Calculated properties

1. triclinic S22 Sn12 V5 in P-1, triclinic: r2SCAN+rVV10 (remark: the magnetic order is undecided) net spin moment 0.1 μ_B/atom
2. rhombohedral Al2 S5 Se1 Zn3 in R3, rhombohedral: DFT-HSE06 net spin moment 0.0 μ_B/atom